DFT results

## Mg-In compound Mg7In (#187)
r2SCAN meta-GGA results
volume of the conventional unit cell: 178.7 Å³
number of formula units Z: 1
volume per atom: 22.34 Å³

## BaCaMgMoO6 (F-43m)
WC results
volume of the conventional unit cell: 497.5 Å³
number of atoms in the cell: 40
volume per atom: 12.44 Å³

## LiAg2Sb (lithium silver antimonide) (#225)
DFT (PBEsol) results
volume of the conventional unit cell (16 atoms): 292.3 Å³

## C6H4ClNO2 (P-1)
HSE06+D3 results
volume of the conventional unit cell (Z = 2): 313.5 Å³